Sn$_{0.619}$Cr$_{0.381}$Se$_2$ (space group P-3m1, no. 164), random substitutional alloy by r2SCAN+rVV10 => mean atomic volume 23.6 Å3/atom
Zn2Ge2PAs3 (space group P1), +2% uniaxial strain along [100] by r2SCAN => mean atomic volume 22.2 Å3/atom
V$_3$TlS$_5$ (space group C2/m, no. 12) by r2SCAN => mean atomic volume 19.2 Å3/atom
Co$_2$ScGe$_2$ (space group I4/mmm, no. 139) by r2SCAN => mean atomic volume 14.6 Å3/atom